Computed values

Task: estimate the DFT-r2SCAN result for Ba2CaRuO6 (Fm-3m).
Answer: main component V_zz of the EFG tensor at Ca 0.00 ×10²¹ V/m², main component V_zz of the EFG tensor at Ru 0.00 ×10²¹ V/m², main component V_zz of the EFG tensor at O 3.69 ×10²¹ V/m², asymmetry parameter of the electric field gradient at O 0.00 and O quadrupolar coupling constant C_Q (absolute value) 2.29 MHz

Task: estimate the DFT-r2SCAN result for La4S7 (I-42m).
Answer: main component V_zz of the EFG tensor at La 8.97 ×10²¹ V/m², asymmetry parameter of the electric field gradient at La 0.43, La quadrupolar coupling constant C_Q (absolute value) 44.7 MHz and frequency of the uppermost La NQR line 9.39 MHz

Task: estimate the DFT-r2SCAN result for tetragonal Ca2 Ge4 Pd3 Sn1 (#115).
Answer: main component V_zz of the EFG tensor at Ca 1.83 ×10²¹ V/m², asymmetry parameter of the electric field gradient at Ca 0.15, Ca quadrupolar coupling constant C_Q (absolute value) 1.81 MHz, frequency of the uppermost Ca NQR line 0.386 MHz, main component V_zz of the EFG tensor at Sn -6.61 ×10²¹ V/m² and asymmetry parameter of the electric field gradient at Sn 0.00

Task: estimate the DFT-r2SCAN result for tetragonal Cd1 Pd5 Se1 (#123).
Answer: main component V_zz of the EFG tensor at Cd -0.30 ×10²¹ V/m² and asymmetry parameter of the electric field gradient at Cd 0.00